Simulation summary

[r2SCAN] tetragonal intermetallic Ag2AuAl (space group P4/nmm, no. 129): plasma energy ħω_p = 7.29 eV, root-mean-square Fermi velocity = 11.5 ×10⁵ m/s, ρ_0λ product = 11.1 ×10⁻¹⁶ Ω m², smallest principal plasma frequency = 6.80 eV, highest plasma frequency ω_p in any direction = 7.52 eV, ρλ along the most favorable axis = 10.4 ×10⁻¹⁶ Ω m²
[r2SCAN] tetragonal LaNiPdSi2 (lanthanum nickel palladium silicide) (space group I-4m2, no. 119): plasma energy ħω_p = 4.81 eV, root-mean-square Fermi velocity = 4.90 ×10⁵ m/s, ρ_0λ product = 11.5 ×10⁻¹⁶ Ω m², smallest principal plasma frequency = 4.30 eV, highest plasma frequency ω_p in any direction = 5.68 eV, ρλ along the most favorable axis = 8.92 ×10⁻¹⁶ Ω m²
[r2SCAN] Sc5Pd4Ga (space group P4/mmm): plasma energy ħω_p = 5.11 eV, root-mean-square Fermi velocity = 5.53 ×10⁵ m/s, ρ_0λ product = 11.0 ×10⁻¹⁶ Ω m², smallest principal plasma frequency = 4.21 eV, highest plasma frequency ω_p in any direction = 5.51 eV, ρλ along the most favorable axis = 9.77 ×10⁻¹⁶ Ω m²
[r2SCAN] triclinic intermetallic NiRh4Ir7 (space group P-1, no. 2): plasma energy ħω_p = 4.76 eV, root-mean-square Fermi velocity = 3.22 ×10⁵ m/s, ρ_0λ product = 7.96 ×10⁻¹⁶ Ω m², smallest principal plasma frequency = 4.03 eV, highest plasma frequency ω_p in any direction = 5.45 eV, ρλ along the most favorable axis = 6.47 ×10⁻¹⁶ Ω m²
[r2SCAN] monoclinic intermetallic Ti3Pd4Zn2 (space group C2/m, no. 12): plasma energy ħω_p = 2.30 eV, root-mean-square Fermi velocity = 2.48 ×10⁵ m/s, ρ_0λ product = 25.8 ×10⁻¹⁶ Ω m², smallest principal plasma frequency = 1.41 eV, highest plasma frequency ω_p in any direction = 3.27 eV, ρλ along the most favorable axis = 13.6 ×10⁻¹⁶ Ω m²
[r2SCAN] orthorhombic intermetallic Cr5Mn6Al (space group Cmmm, no. 65): plasma energy ħω_p = 3.61 eV, root-mean-square Fermi velocity = 3.43 ×10⁵ m/s, ρ_0λ product = 14.2 ×10⁻¹⁶ Ω m², smallest principal plasma frequency = 2.70 eV, highest plasma frequency ω_p in any direction = 4.67 eV, ρλ along the most favorable axis = 8.62 ×10⁻¹⁶ Ω m²
[r2SCAN] rhombohedral intermetallic YHf2Zn9 (space group R-3m, no. 166): plasma energy ħω_p = 4.20 eV, root-mean-square Fermi velocity = 4.91 ×10⁵ m/s, ρ_0λ product = 14.9 ×10⁻¹⁶ Ω m², smallest principal plasma frequency = 4.19 eV, highest plasma frequency ω_p in any direction = 4.22 eV, ρλ along the most favorable axis = 14.9 ×10⁻¹⁶ Ω m²
[r2SCAN] tetragonal intermetallic TiAgZn4 (space group P4/mmm, no. 123): plasma energy ħω_p = 4.92 eV, root-mean-square Fermi velocity = 7.20 ×10⁵ m/s, ρ_0λ product = 15.2 ×10⁻¹⁶ Ω m², smallest principal plasma frequency = 3.70 eV, highest plasma frequency ω_p in any direction = 5.43 eV, ρλ along the most favorable axis = 12.7 ×10⁻¹⁶ Ω m²